Simulation summary

formula  symmetry  method  result
Ga₆NP₄As  P3m1  SevenNet-l3i5 (machine-learned potential)  unit cell volume 235.7 Å³; number of atoms in the cell 12; volume per atom 19.64 Å³
Zr₅Li  P4/mmm  DFT (LDA)  unit-cell volume 124.7 Å³; number of formula units Z 1
La₂Rh₄InSb₃  P4̄m2  DFT (r2SCAN)  unit cell volume 216.9 Å³; number of formula units Z 1; volume per atom 21.69 Å³
NaGaSeTe  P4/mmm  PET-OMAD-S (machine-learned potential)  volume of the unit cell 94.24 Å³; number of atoms in the cell 4
AlSbP₂Cl₂  P2/m  DFT-PBE  volume of the unit cell 138.4 Å³; number of formula units Z 1; volume per atom 23.07 Å³
AgSe  C2/c  DFT (LDA)  unit cell volume 160.7 Å³; number of formula units Z 4
In₂GaAl₃P₆  P4̄m2  PET-OMAD-S+D3(BJ) (machine-learned potential)  conventional cell volume (Z = 1) 256.2 Å³
CuO  P42/mmc  r2SCAN+rVV10  cell volume V 42.60 Å³; number of formula units Z 2; volume per atom 10.65 Å³
Sc2Au  Pnma  DFT (r2SCAN)  unit cell volume (12 atoms) 255.1 Å³
BaCu₂SiSe₄  I222  DFT-PBEsol  cell volume V 387.5 Å³; number of formula units Z 2; volume per atom 24.22 Å³
Fe3CrSb2(PO4)6  R3  r2SCAN+U  unit-cell volume (hexagonal axes, Z = 3) 1410 Å³
GeCd₃Zn₂O₆  P3m1  DFT-PBE  unit cell volume (Z = 2) 360.7 Å³
DyRuSi  Pnma  DFT-PBE  volume of the conventional unit cell 215.4 Å³; number of atoms in the cell 12
Rb₂GeBr₂I₂  I4/mmm  PET-OMat-S+D3(BJ) (machine-learned potential)  cell volume V 547.5 Å³; number of formula units Z 2
Sr3Ti2ZrO9  P4/mmm  rigid-ion Morse (force field)  unit cell volume (15 atoms) 194.1 Å³
TaSeBr  R3m  vdW-DF-cx  unit cell volume (hexagonal axes) 829.4 Å³; number of formula units Z 12
Hf₃MoSi₂  P2/m  DFT-PBEsol  cell volume (6 atoms) 102.3 Å³
Pb2US4I  C2/m  r2SCAN+rVV10  conventional cell volume 450.2 Å³; number of formula units Z 2
FePtSb4  P2/m  DFT (r2SCAN)  conventional cell volume 134.0 Å³; number of atoms in the cell 6
Cd3S2Te  Fdd2  DFT-PBEsol  cell volume (Z = 16) 2641 Å³
Ca2Pt6Ge  C2/m  DFT (r2SCAN)  unit-cell volume (Z = 2) 324.5 Å³; volume per atom 18.03 Å³
β-MoGe2  I4/mmm  DFT-PBEsol  cell volume (Z = 2) 89.02 Å³
rutile tin dioxide  -  DFT-PBEsol  unit-cell volume (6 atoms) 75.41 Å³
TiNbW₂Al₁₂  Pmmm  PET-OMAD-S (machine-learned potential)  volume of the unit cell (16 atoms) 242.9 Å³